[PBEsol] RuV3 (space group No. 71): cell volume (Z = 2) = 103.3 Å³, volume per atom = 12.91 Å³
[PET-OMat-S (machine-learned potential)] NiPdPt2Sc4 (space group No. 166): volume of the conventional unit cell (hexagonal axes, 24 atoms) = 421.1 Å³, volume per atom = 17.55 Å³
[PET-OMAD-S+D3(BJ) (machine-learned potential)] CdI2-type HfS2: cell volume (3 atoms) = 60.75 Å³, volume per atom = 20.25 Å³
[r2SCAN] TiZr2SiO8 (space group No. 44): unit cell volume = 262.6 Å³, number of formula units Z = 2
[PBEsol] Hf16PdBa15O48 (space group No. 44): unit cell volume (160 atoms) = 2285 Å³
[PBEsol] Al5Ag (space group No. 164): conventional cell volume = 97.32 Å³, number of atoms in the cell = 6
[MACE-MPA-0 (machine-learned potential)] HgAg3Au3Mg2 (space group No. 8): cell volume V = 331.5 Å³, number of atoms in the cell = 18, volume per atom = 18.42 Å³
[r2SCAN] Hg2CuBS4 (space group No. 82): volume of the conventional unit cell = 307.6 Å³, number of atoms in the cell = 16
[r2SCAN] Ru3Ti (space group No. 221): volume of the conventional unit cell (Z = 1) = 55.96 Å³, volume per atom = 13.99 Å³
[LDA] alpha-SnSe (space group No. 62): cell volume V = 207.3 Å³, number of atoms in the cell = 8
[PBE+U] Li3Co3RuO8 (space group R-3m): cell volume V (hexagonal axes, 45 atoms) = 414.9 Å³
[r2SCAN] Cr2N (space group P-31m): volume of the unit cell = 92.61 Å³, number of atoms in the cell = 9, volume per atom = 10.29 Å³
[SevenNet-0 (machine-learned potential)] Cu3V (space group No. 194): unit cell volume (8 atoms) = 96.87 Å³
[r2SCAN] CuRhRuTa (space group No. 99): cell volume V = 56.70 Å³, number of formula units Z = 1
[SevenNet-0 (machine-learned potential)] Ta3Ti2 (space group No. 166): cell volume V (hexagonal axes, 15 atoms) = 268.0 Å³
[EAM (force field)] Al3Co4Ta (space group No. 139): cell volume V = 217.6 Å³, number of atoms in the cell = 16
[r2SCAN] TiNbCN (space group No. 160): unit cell volume (hexagonal axes, 12 atoms) = 125.1 Å³
[PBEsol] IrO2 (space group No. 136): unit-cell volume = 63.65 Å³, number of atoms in the cell = 6
[SevenNet-l3i5 (machine-learned potential)] Al2BiYO6 (space group No. 121): unit cell volume = 213.0 Å³, number of formula units Z = 2, volume per atom = 10.65 Å³
[r2SCAN] IrGe2 (space group No. 225): cell volume = 207.1 Å³, number of formula units Z = 4, volume per atom = 17.26 Å³
[r2SCAN] Be2LuF7 (space group No. 12): unit cell volume = 788.0 Å³, number of atoms in the cell = 40, volume per atom = 19.70 Å³
[PBEsol] Zr2HfGeO8 (space group No. 21): unit cell volume = 316.2 Å³, number of formula units Z = 2
[PBEsol] GaAsO4 (space group C2221): volume of the conventional unit cell = 360.8 Å³, number of atoms in the cell = 24
[vdW-DF-cx] Cu2InSb (space group No. 187): cell volume V (4 atoms) = 75.06 Å³, volume per atom = 18.77 Å³
[PBEsol] Ce2BeAs2Te (space group No. 187): volume of the conventional unit cell = 184.5 Å³, number of atoms in the cell = 6
[HISS] Ca2LaYGa4Si2Ge2 (space group C2/m): unit cell volume = 530.9 Å³, number of atoms in the cell = 24
[HSE06] Ruddlesden-Popper SnBa2O4: volume of the unit cell = 228.8 Å³, number of atoms in the cell = 14, volume per atom = 16.34 Å³
[PET-MAD-S 1.6 (machine-learned potential)] Hg4PbSe2Te3 (space group No. 119): unit cell volume (20 atoms) = 705.8 Å³
[r2SCAN+D3(BJ)] Pt2Hf2S3Se5 (space group No. 156): volume of the unit cell = 268.5 Å³, number of atoms in the cell = 12
[PBE] ZrHfSiGe (space group No. 51): conventional cell volume = 149.1 Å³, number of formula units Z = 2
[SCAN] Al2YLaO6 (space group No. 155): unit cell volume (hexagonal axes) = 314.4 Å³, number of atoms in the cell = 30, volume per atom = 10.48 Å³
[r2SCAN] CuPdH2 (space group No. 123): unit-cell volume = 31.88 Å³, number of atoms in the cell = 4